Simulation summary

Calculations on LaTi2TaO8 [I-4m2] with r²SCAN yield a cell volume (Z = 2) of 316.1 Å³.

Calculations on Ni2Cu4Sn5 [C2/c] with r²SCAN yield a volume of the conventional unit cell of 751.5 Å³, a number of formula units Z of 4 and a volume per atom of 17.08 Å³.

With r²SCAN, we obtain for Co2TaSi2 [I4/mmm] a unit cell volume of 124.6 Å³, a number of atoms in the cell of 10 and a volume per atom of 12.46 Å³.

With GGA-PBEsol, we obtain for Hf2ZrTi6CN2 [Cm] a unit cell volume (24 atoms) of 354.6 Å³.

With DFT-LDA, we obtain for Ir2Ga2Sn [P-3m1] a conventional cell volume (Z = 1) of 84.39 Å³.

With MACE-MPA-0 (machine-learned potential), we obtain for PdNi2B [Cmcm] a unit cell volume of 169.6 Å³, a number of formula units Z of 4 and a volume per atom of 10.60 Å³.

Calculations on dirubidium oxide (Rb2O) [R-3m] with HISS+SOC (remark: doubtful: it relaxed to a cell whose proportions differ from the given one's by over 8%) yield a unit cell volume (hexagonal axes, 18 atoms) of 547.1 Å³.

With r²SCAN, we obtain for Ta2FeB7 [R-3m] a volume of the unit cell (hexagonal axes, Z = 6) of 507.6 Å³.

Calculations on Pb4NiS4 [P-43m] with r²SCAN yield a cell volume V (Z = 1) of 222.1 Å³.

With GGA-PBEsol, we obtain for MgCoCuO3 [Pmn21] (remark: doubtful) a cell volume of 111.7 Å³, a number of atoms in the cell of 12 and a volume per atom of 9.312 Å³.

Calculations on NbSeS [P63/mmc] with GGA-PBE yield a volume of the unit cell (Z = 4) of 294.6 Å³.

Calculations on MgHf3N4 [Pm-3m] with PET-OMat-S (machine-learned potential) yield a conventional cell volume (8 atoms) of 90.96 Å³ and a volume per atom of 11.37 Å³.

With MACE-MPA-0+D3(BJ) (machine-learned potential), we obtain for AlB7P8 [Fmm2] a unit cell volume of 1000 Å³, a number of formula units Z of 4 and a volume per atom of 15.63 Å³.

Calculations on Hf2IBr3 [Pmn2_1] with r2SCAN+rVV10 yield a cell volume (12 atoms) of 322.4 Å³.

Calculations on strontium dicarbide (SrC2) [C2/m] with DFT-LDA yield a volume of the unit cell (Z = 4) of 216.3 Å³.

Calculations on MgCdZn2Se3S [Cm] with DFT-LDA yield a unit-cell volume of 374.2 Å³ and a number of formula units Z of 2.

With GGA-PBE, we obtain for Pb3Zr2TiO9 [P3m1] a volume of the unit cell of 213.9 Å³ and a number of formula units Z of 1.

Calculations on MnPdAs [F-43m] with r²SCAN yield a unit cell volume (12 atoms) of 212.4 Å³.

Calculations on TiAlMoNi [Cmm2] with r²SCAN yield a cell volume V (24 atoms) of 336.7 Å³.

Calculations on ScInSb2S6 [R3m] with r2SCAN+rVV10 yield a volume of the unit cell (hexagonal axes) of 695.0 Å³ and a number of atoms in the cell of 30.

Calculations on NbSn3Se6Te2 [P3m1] with optPBE-vdW yield a cell volume (Z = 1) of 330.3 Å³.

With r2SCAN+rVV10, we obtain for OsC2O2I2 [P-1] a cell volume of 669.8 Å³, a number of atoms in the cell of 28 and a volume per atom of 23.92 Å³.

Calculations on Ga3AlSbP3 [Pm] with HISS yield a unit cell volume of 175.8 Å³ and a number of formula units Z of 1.

Calculations on BrCl3O [P2_1] with rev-vdW-DF2 yield a volume of the conventional unit cell (10 atoms) of 264.3 Å³.

With r²SCAN, we obtain for MnCrO3(OH) [Pm] a cell volume V (Z = 1) of 58.66 Å³.

With r2SCAN+rVV10, we obtain for CsLuS2 [R-3m] a conventional cell volume (hexagonal axes, Z = 3) of 329.3 Å³.

Calculations on AgTe3 [Im-3m] with HSEsol yield a unit cell volume (Z = 2) of 218.6 Å³ and a volume per atom of 27.32 Å³.

With HISS, we obtain for Hf3Nb3B4 [Amm2] a unit cell volume of 269.5 Å³ and a number of atoms in the cell of 20.

With r2SCAN+U, we obtain for Ti2VO3(PO4) [P1] a volume of the unit cell (11 atoms) of 130.9 Å³.

With r²SCAN, we obtain for EuIrGe3 [I4mm] a cell volume of 197.0 Å³, a number of formula units Z of 2 and a volume per atom of 19.70 Å³.

Calculations on Sr3Zn2O5 [Cmcm] with r²SCAN yield a volume of the conventional unit cell (Z = 4) of 615.2 Å³ and a volume per atom of 15.38 Å³.

Calculations on La2SnGe [P2_1/m] with r²SCAN yield a unit cell volume of 237.6 Å³, a number of atoms in the cell of 8 and a volume per atom of 29.70 Å³.